According to PBEsol on HSE06 bands + spin-orbit coupling, AlSiP (No. 160) (remark: doubtful) has a μe along c at room temperature of 144.4 cm²/Vs.